Simulation summary

TaAlSr2O6 (P4/mmm, #123), initially P4/mmm, polymorph 2 / PBEsol / energy relative to the P4/mmm (form 1) phase: 8.47 meV/atom